Computed values

We ran DFT (r2SCAN) on Fe1 Hf4 Ir3 in I4/mmm, tetragonal and found that its formation enthalpy is -0.81 eV/atom.